First-principles data

With r2SCAN + spin-orbit coupling, we obtain for electrons as charge carriers in Ga2In6PdO8 in Fm-3m a maximum power factor divided by relaxation time at 900 K with a Seebeck coefficient magnitude of at least 100 μV/K of 9.1 ×10¹⁰ W/(m K² s).